{"formula": "Ga5Cu2Ba", "sg": "Immm, #71", "xc": "r²SCAN", "occupation n_4p per Ga atom": 2.3, "gallium 4p band centre (filled states only, Fermi level at zero) [eV]": -3.50}
{"formula": "zinc antimonate", "sg": "P-31m, #162", "xc": "r²SCAN", "occupation n_2p per O atom": 5.1, "DOS-weighted average of E − E_VBM over occupied O 2p states [eV]": -2.42}
{"formula": "Fr2ZnF5", "sg": "P4/mmm", "xc": "r²SCAN", "occupation n_3d per Zn atom": 9.6, "DOS-weighted average of E − E_VBM over occupied Zn 3d states [eV]": -4.93, "occupation n_2p per F atom": 5.7, "DOS-weighted average of E − E_VBM over occupied F 2p states [eV]": -1.81}
{"formula": "Ba2AuAs", "sg": "Fm-3m", "xc": "r2SCAN+rVV10", "occupation n_4p per As atom": 4.8, "DOS-weighted average of E − E_VBM over occupied As 4p states [eV]": -1.02}
{"formula": "TbAg3(CN)6·3H2O", "sg": "P6_3/mcm, #193", "xc": "r2SCAN+rVV10", "occupation n_2p per O atom": 5.0, "DOS-weighted average of E − E_VBM over occupied O 2p states [eV]": -5.10, "occupation n_2p per N atom": 3.6, "DOS-weighted average of E − E_VBM over occupied N 2p states [eV]": -3.72, "occupation n_1s per H atom": 0.4, "DOS-weighted average of E − E_VBM over occupied H 1s states [eV]": -8.07}
{"formula": "Al2CuHf", "sg": "Cmcm, #63", "xc": "r²SCAN", "occupation n_5d per Hf atom": 3.2, "hafnium 5d band centre (filled states only, Fermi level at zero) [eV]": -2.28, "occupation n_3d per Cu atom": 9.7, "copper 3d band centre (filled states only, Fermi level at zero) [eV]": -4.16, "occupation n_3p per Al atom": 2.4, "aluminum 3p band centre (filled states only, Fermi level at zero) [eV]": -3.53}
{"formula": "La6GeSb5", "sg": "C2/m, #12", "xc": "r2SCAN+rVV10", "occupation n_5d per La atom": 2.0, "occupation n_4f per La atom": 0.1, "lanthanum 4f band centre (filled states only, Fermi level at zero) [eV]": -0.85, "occupation n_4s per Ge atom": 1.5, "germanium 4s band centre (filled states only, Fermi level at zero) [eV]": -6.93, "occupation n_4p per Ge atom": 3.1}
{"formula": "ordered Zr0.75Ti0.25Sb", "sg": "R3, #146", "xc": "r²SCAN", "occupation n_4d per Zr atom": 3.2, "zirconium 4d band centre (filled states only, Fermi level at zero) [eV]": -2.10, "occupation n_3d per Ti atom": 2.9, "titanium 3d band centre (filled states only, Fermi level at zero) [eV]": -1.41, "occupation n_5s per Sb atom": 1.6, "antimony 5s band centre (filled states only, Fermi level at zero) [eV]": -9.85}
{"formula": "Bi2InPd7Te2", "sg": "I4/mmm, #139", "xc": "r²SCAN", "occupation n_6s per Bi atom": 1.8, "bismuth 6s band centre (filled states only, Fermi level at zero) [eV]": -11.25, "occupation n_6p per Bi atom": 3.1, "bismuth 6p band centre (filled states only, Fermi level at zero) [eV]": -3.03, "occupation n_5s per Te atom": 1.8, "tellurium 5s band centre (filled states only, Fermi level at zero) [eV]": -11.62}
{"formula": "GaZn4Pt3La2", "sg": "P-4m2, #115", "xc": "r²SCAN", "occupation n_3d per Zn atom": 9.9, "zinc 3d band centre (filled states only, Fermi level at zero) [eV]": -7.42, "occupation n_4s per Ga atom": 1.4, "gallium 4s band centre (filled states only, Fermi level at zero) [eV]": -6.50, "occupation n_4p per Ga atom": 2.7, "gallium 4p band centre (filled states only, Fermi level at zero) [eV]": -2.96}
{"formula": "RbMnICl2", "sg": "P21/m", "xc": "r2SCAN+U+rVV10", "occupation n_4p per Rb atom": 6.0, "DOS-weighted average of E − E_VBM over occupied Rb 4p states [eV]": -9.14, "occupation n_3d per Mn atom": 5.2, "DOS-weighted average of E − E_VBM over occupied Mn 3d states [eV]": -2.74, "occupation n_5p per I atom": 5.6, "DOS-weighted average of E − E_VBM over occupied I 5p states [eV]": -0.63}
{"formula": "Ga5Co6Zr", "sg": "Cmmm, #65", "xc": "r²SCAN", "occupation n_4d per Zr atom": 3.3, "zirconium 4d band centre (filled states only, Fermi level at zero) [eV]": -3.07, "occupation n_3d per Co atom": 8.0, "cobalt 3d band centre (filled states only, Fermi level at zero) [eV]": -2.01, "occupation n_4s per Ga atom": 1.1, "gallium 4s band centre (filled states only, Fermi level at zero) [eV]": -7.63}
{"formula": "Bi2AuPd3Sb6", "sg": "R-3, #148", "xc": "r²SCAN", "occupation n_6p per Bi atom": 3.1, "bismuth 6p band centre (filled states only, Fermi level at zero) [eV]": -2.88, "occupation n_5s per Sb atom": 1.8, "antimony 5s band centre (filled states only, Fermi level at zero) [eV]": -9.40, "occupation n_5p per Sb atom": 3.3, "antimony 5p band centre (filled states only, Fermi level at zero) [eV]": -3.23}
{"formula": "ZnPtLa2", "sg": "Amm2, #38", "xc": "r²SCAN", "occupation n_3d per Zn atom": 9.9, "zinc 3d band centre (filled states only, Fermi level at zero) [eV]": -7.44}
{"formula": "Ti2Cr2LaCa3O12", "sg": "P1, #1", "xc": "r2SCAN+U", "occupation n_5d per La atom": 1.2, "DOS-weighted average of E − E_VBM over occupied La 5d states [eV]": -3.61, "occupation n_4f per La atom": 0.2, "DOS-weighted average of E − E_VBM over occupied La 4f states [eV]": -2.51, "occupation n_3d per Cr atom": 4.0, "DOS-weighted average of E − E_VBM over occupied Cr 3d states [eV]": -2.90}
{"formula": "Co2FeSc8", "sg": "C2/m, #12", "xc": "r²SCAN", "occupation n_3d per Sc atom": 1.9, "scandium 3d band centre (filled states only, Fermi level at zero) [eV]": -1.28, "occupation n_3d per Fe atom": 7.0, "iron 3d band centre (filled states only, Fermi level at zero) [eV]": -1.30, "occupation n_3d per Co atom": 8.0, "cobalt 3d band centre (filled states only, Fermi level at zero) [eV]": -1.54}
{"formula": "PtRb2As2", "sg": "Cmcm, #63", "xc": "r2SCAN+rVV10", "occupation n_4p per As atom": 3.9, "DOS-weighted average of E − E_VBM over occupied As 4p states [eV]": -3.05}
{"formula": "BiBa6As2Br3", "sg": "C2/m, #12", "xc": "r2SCAN+rVV10", "occupation n_5p per Ba atom": 6.0, "DOS-weighted average of E − E_VBM over occupied Ba 5p states [eV]": -13.51, "occupation n_6s per Bi atom": 1.8, "DOS-weighted average of E − E_VBM over occupied Bi 6s states [eV]": -9.15, "occupation n_6p per Bi atom": 5.0, "DOS-weighted average of E − E_VBM over occupied Bi 6p states [eV]": -0.65}
{"formula": "BiRh2La", "sg": "R-3m, #166", "xc": "r²SCAN", "occupation n_5d per La atom": 2.0, "lanthanum 5d band centre (filled states only, Fermi level at zero) [eV]": -2.70, "occupation n_4f per La atom": 0.2, "lanthanum 4f band centre (filled states only, Fermi level at zero) [eV]": -1.82, "occupation n_4d per Rh atom": 8.5, "rhodium 4d band centre (filled states only, Fermi level at zero) [eV]": -2.24}
{"formula": "PdFe4Nb", "sg": "F-43m, #216", "xc": "r²SCAN", "occupation n_4d per Nb atom": 4.3, "niobium 4d band centre (filled states only, Fermi level at zero) [eV]": -2.59, "occupation n_3d per Fe atom": 6.7, "iron 3d band centre (filled states only, Fermi level at zero) [eV]": -2.64, "occupation n_4d per Pd atom": 9.2, "palladium 4d band centre (filled states only, Fermi level at zero) [eV]": -3.46}
{"formula": "CoLa4O8", "sg": "C2/c, #15", "xc": "r2SCAN+U", "occupation n_2p per O atom": 4.8, "DOS-weighted average of E − E_VBM over occupied O 2p states [eV]": -1.94}
{"formula": "Bi5Au3Ba2", "sg": "Ibam, #72", "xc": "r2SCAN+rVV10", "occupation n_5p per Ba atom": 6.0, "barium 5p band centre (filled states only, Fermi level at zero) [eV]": -14.24, "occupation n_5d per Au atom": 9.7, "gold 5d band centre (filled states only, Fermi level at zero) [eV]": -4.76, "occupation n_6s per Bi atom": 1.9, "bismuth 6s band centre (filled states only, Fermi level at zero) [eV]": -11.03}
{"formula": "TaV2Ga2", "sg": "P4/mbm", "xc": "r²SCAN", "occupation n_5d per Ta atom": 4.0, "tantalum 5d band centre (filled states only, Fermi level at zero) [eV]": -1.91, "occupation n_3d per V atom": 4.0, "vanadium 3d band centre (filled states only, Fermi level at zero) [eV]": -1.52, "occupation n_4s per Ga atom": 1.1, "gallium 4s band centre (filled states only, Fermi level at zero) [eV]": -7.25}
{"formula": "PdEuGe", "sg": "P2_1/c, #14", "xc": "r²SCAN", "occupation n_5d per Eu atom": 1.5, "europium 5d band centre (filled states only, Fermi level at zero) [eV]": -3.07, "occupation n_4f per Eu atom": 6.8, "europium 4f band centre (filled states only, Fermi level at zero) [eV]": -0.38, "occupation n_4d per Pd atom": 9.2, "palladium 4d band centre (filled states only, Fermi level at zero) [eV]": -3.53}
{"formula": "Ra2IBrF2", "sg": "P4mm, #99", "xc": "r2SCAN+rVV10", "occupation n_5p per I atom": 5.7, "DOS-weighted average of E − E_VBM over occupied I 5p states [eV]": -0.64, "occupation n_4p per Br atom": 5.8, "DOS-weighted average of E − E_VBM over occupied Br 4p states [eV]": -0.89, "occupation n_2p per F atom": 5.8, "DOS-weighted average of E − E_VBM over occupied F 2p states [eV]": -3.03}
{"formula": "Sc3ZrCo2", "sg": "Pmc21", "xc": "r²SCAN", "occupation n_3d per Sc atom": 1.9, "scandium 3d band centre (filled states only, Fermi level at zero) [eV]": -1.44, "occupation n_4d per Zr atom": 3.2, "zirconium 4d band centre (filled states only, Fermi level at zero) [eV]": -1.76, "occupation n_3d per Co atom": 8.0, "cobalt 3d band centre (filled states only, Fermi level at zero) [eV]": -1.50}
{"formula": "Al2Co", "sg": "P4/mmm, #123", "xc": "r²SCAN", "occupation n_3d per Co atom": 8.1, "cobalt 3d band centre (filled states only, Fermi level at zero) [eV]": -2.16, "occupation n_3p per Al atom": 2.2, "aluminum 3p band centre (filled states only, Fermi level at zero) [eV]": -4.02}
{"formula": "RaLaMgRuO6", "sg": "I-4", "xc": "r²SCAN", "occupation n_5d per La atom": 1.1, "DOS-weighted average of E − E_VBM over occupied La 5d states [eV]": -3.11, "occupation n_4f per La atom": 0.2, "DOS-weighted average of E − E_VBM over occupied La 4f states [eV]": -2.24, "occupation n_4d per Ru atom": 5.6, "DOS-weighted average of E − E_VBM over occupied Ru 4d states [eV]": -4.11}
{"formula": "Heusler AlHfCo2", "xc": "r²SCAN", "occupation n_3d per Co atom": 7.9, "cobalt 3d band centre (filled states only, Fermi level at zero) [eV]": -2.27, "occupation n_5d per Hf atom": 3.3, "hafnium 5d band centre (filled states only, Fermi level at zero) [eV]": -2.90, "occupation n_3p per Al atom": 2.5, "aluminum 3p band centre (filled states only, Fermi level at zero) [eV]": -3.42}
{"formula": "Ce6CO5", "sg": "C2/m, #12", "xc": "r²SCAN", "occupation n_2p per O atom": 4.7, "oxygen 2p band centre (filled states only, Fermi level at zero) [eV]": -5.43}
{"formula": "In3AgTi4", "sg": "I4/mmm, #139", "xc": "r²SCAN", "occupation n_3d per Ti atom": 2.9, "titanium 3d band centre (filled states only, Fermi level at zero) [eV]": -1.53, "occupation n_4d per Ag atom": 9.7, "silver 4d band centre (filled states only, Fermi level at zero) [eV]": -5.24, "occupation n_5s per In atom": 1.1, "indium 5s band centre (filled states only, Fermi level at zero) [eV]": -6.32}
{"formula": "YbAl3CmO7", "sg": "Cmm2, #35", "xc": "r²SCAN", "Cm 6d orbital occupancy per atom": 1.1, "Cm 6d band centre vs. EF (occupied states) [eV]": -7.11, "Cm 5f orbital occupancy per atom": 7.1, "Cm 5f band centre vs. EF (occupied states) [eV]": -4.80, "occupation n_2p per O atom": 5.1, "oxygen 2p band centre (filled states only, Fermi level at zero) [eV]": -6.86}